Crystal; Symmetry; Method; Remark; Result; measured
CdO; P42/mnm; r²SCAN; doubtful: two programs disagree under PBEsol; average linear thermal expansion coefficient at room temperature -0.587 ppm/°C; CdO (Fm-3m): linear thermal expansion coefficient = 13.2 10⁻⁶/K (293 K)
rhombohedral InAlSe2; R3m, #160; PBEsol; doubtful: the k-mesh, or the interpolation on it, may be too coarse; "average linear thermal expansion coefficient at room temperature 21.43 ppm/°C; α⊥c(300 K) 6.719 ppm/°C; CTE ∥ c at room temperature 50.86 ppm/°C; mode-averaged Grüneisen parameter at room temperature 1.898"; -